{"formula": "Te2As2S", "case": "sheet, parallel bilayer, Te-on-Te stacking", "xc": "rVV10", "IP [eV]": 5.02}
{"formula": "Ba8PdAu3", "sg": "No. 166", "xc": "r2SCAN+rVV10", "shortest Ba–Pd bond length [Å]": 3.16, "shortest Ba–Au bond length [Å]": 3.23}
{"formula": "CsHgNbCl6", "sg": "P312", "xc": "r2SCAN+rVV10", "Cs 5p orbital occupancy per atom": 6.0, "Cs 5p-band center vs. VBM (occupied states) [eV]": -7.65, "Hg 5d orbital occupancy per atom": 10, "Hg 5d-band center vs. VBM (occupied states) [eV]": -4.28, "Nb 4d orbital occupancy per atom": 3.5, "Cl 3p orbital occupancy per atom": 5.4}
{"formula": "Ta3Te2Se4", "sg": "No. 187", "xc": "HSE06", "calculated band-gap energy [eV]": 0.00}
{"formula": "AuAsTe4", "sg": "No. 12", "xc": "r2SCAN+rVV10", "unscreened Drude plasma energy [eV]": 7.63, "lowest of the three principal unscreened plasma energies [eV]": 6.85, "lowest volume plasmon energy E_p [eV]": 17.77, "LSPR quality factor −ε′/ε″ (λ = 633 nm)": 2.5, "solar-weighted absorptance of an optically thick sample [%]": 13, "T_lum (film thickness 10 nm) [%]": 23}
{"formula": "CaCuScSe3", "sg": "No. 11", "xc": "r2SCAN", "elastic shear modulus [GPa]": 28.5, "elastic modulus (E) [GPa]": 73.4, "Poisson ratio": 0.29, "theoretical density [g/cm3]": 4.83, "incompressibility K [GPa]": 56.9, "Ranganathan–Ostoja-Starzewski anisotropy index": 1.4}
{"formula": "Mg2Ir2B", "sg": "No. 71", "xc": "r2SCAN", "unscreened Drude plasma energy [eV]": 5.21, "lowest of the three principal unscreened plasma energies [eV]": 4.29, "lowest volume plasmon energy E_p [eV]": 18.82, "solar-weighted absorptance of an optically thick sample [%]": 49, "T_lum (film thickness 10 nm) [%]": 49, "hyperbolic bandwidth [eV]": 0.00}
{"formula": "MgCr2B6", "sg": "No. 71", "xc": "r2SCAN", "volume [Å3/atom]": 8.9}